Co2CuGe3 (P212121) by r²SCAN -> magnetization M 0.14 μB per atom
sodium mercury bromide Na<sub>2</sub>HgBr<sub>4</sub> (Cmmm) by r²SCAN -> average volume per atom 29.6 Å^3/atom
Cs4CmO5 (I4) by r²SCAN -> heat of formation with spin-orbit effects included -1.798 eV/atom, electronic density of states N(E<sub>F</sub>) with SO coupling 0.81 per eV per atom
rubidium silver plutonium chloride Rb<sub>2</sub>AgPuCl<sub>6</sub> (I4/m) by r2SCAN+rVV10 -> energy above hull (E<sub>hull</sub>) 40 meV per atom, cohesive energy per atom 3.71 eV/atom, density ρ 4.13 g/cm³, heat of formation with spin-orbit effects included -2.056 eV/atom